Compound, Space group, Method, Remark, Result
BeGa₅Te₆, Cm, r2SCAN meta-GGA, -, conventional cell volume (24 atoms) 713.0 Å³
AuAl₃, Fm3̄m, DFT (PBE), -, unit cell volume (16 atoms) 277.4 Å³
MoSiGe, P3212, optB86b-vdW, -, unit cell volume (Z = 3) 129.8 Å³; volume per atom 14.42 Å³
LiAsF6, Fm-3m, PET-MAD-S 1.6 (machine-learned potential), -, volume of the unit cell (32 atoms) 422.4 Å³; volume per atom 13.20 Å³
BaLaGa4, P6/mmm, rev-vdW-DF2, -, cell volume (Z = 1) 155.8 Å³
La₂MnO₂, I4/mmm, PET-OMat-S (machine-learned potential), not the ground state; doubtful: it relaxed to a cell whose proportions differ from the given one's by over 8%, unit cell volume (Z = 2) 245.4 Å³
ordered Ba₀.₅Ca₀.₅F, C2/m, SevenNet-l3i5 (machine-learned potential), -, volume of the unit cell (8 atoms) 207.9 Å³
V, Im-3m, DFT (PBEsol), -, unit cell volume (2 atoms) 25.91 Å³
B2 HfOs, -, PET-OMat-S (machine-learned potential), -, volume of the unit cell (2 atoms) 34.57 Å³; volume per atom 17.29 Å³
Fe₃Rh₃Si₂, Pmmm, r2SCAN meta-GGA, -, unit-cell volume 100.8 Å³; number of atoms in the cell 8
Ag₃Zn₂Al₂, P1̄, r2SCAN meta-GGA, -, unit-cell volume (7 atoms) 111.4 Å³; volume per atom 15.92 Å³
Au₆In₅Bi, R32, PET-OMat-S (machine-learned potential), -, "volume of the conventional unit cell (hexagonal axes, Z = 3) 860.4 Å³"
Sn₃SiGe₄, P4̄3m, DFT (PBEsol), -, conventional cell volume 212.4 Å³; number of formula units Z 1
Cs3Co(NO2)6, Fm-3, r2SCAN+rVV10, -, unit cell volume 1347 Å³; number of atoms in the cell 88
Fe₃CoB₂, Fmm2, DFT (PBE), -, cell volume V 213.4 Å³; number of formula units Z 4
CuPSe₂, Pbcn, r2SCAN+rVV10, -, unit cell volume 687.4 Å³; number of formula units Z 8